{"formula": "trigonal Mn2OTe", "sg": "P3m1", "xc": "r²SCAN", "remark": "another spin order may be lower", "net moment [μB per formula unit]": 8.98}
{"formula": "cubic Ac2RuZn", "sg": "Fm-3m", "xc": "r²SCAN", "net moment [μB per formula unit]": 0.00}
{"formula": "TiScAl2O6", "sg": "R3", "xc": "HSEsol", "remark": "another spin order may be lower", "net moment [μB per formula unit]": 1.0}
{"formula": "monoclinic Tl2MnFeCl6", "sg": "C2/m", "xc": "r²SCAN+U+rVV10", "net moment [μB per formula unit]": 1.0}
{"formula": "rhombohedral LaAc3O3(O2)3", "sg": "R3c", "xc": "HSE06", "net moment [μB per formula unit]": 0.00}
{"formula": "RhCoCuNi", "sg": "C2", "xc": "PBE", "remark": "another spin order may be lower", "net moment [μB per formula unit]": 3.27}
{"formula": "tetragonal V2Ga", "sg": "I4/mmm", "xc": "r²SCAN", "net moment [μB per formula unit]": 0.00}
{"formula": "rhombohedral Sn4As2Se", "sg": "R-3m", "xc": "r²SCAN+rVV10", "net moment [μB per formula unit]": 0.00}
{"formula": "tetragonal K3Na3Bi2", "sg": "P4/nmm", "xc": "r²SCAN+rVV10", "net moment [μB per formula unit]": 0.00}
{"formula": "monoclinic La2MnScO6", "sg": "P2_1/c", "xc": "PBE", "net moment [μB per formula unit]": 0.00}
{"formula": "EuCu2Al", "sg": "R-3m", "xc": "r²SCAN", "remark": "another spin order may be lower", "net moment [μB per formula unit]": 7.26}
{"formula": "RhNb9S20", "sg": "P-1", "xc": "r²SCAN+rVV10", "net moment [μB per formula unit]": 0.00}
{"formula": "Ge2ON2", "sg": "Cmc21", "xc": "r²SCAN+rVV10", "net moment [μB per formula unit]": 0.00}
{"formula": "NiScF6", "sg": "C2", "xc": "r²SCAN+U", "net moment [μB per formula unit]": 1.00}
{"formula": "orthorhombic Ti2TaFe6AlSi2", "sg": "Immm", "xc": "r²SCAN+rVV10", "net moment [μB per formula unit]": 0.00}
{"formula": "RbK2Ni2O4", "sg": "Cmcm", "xc": "PBE+U", "remark": "another spin order may be lower", "net moment [μB per formula unit]": 1.00}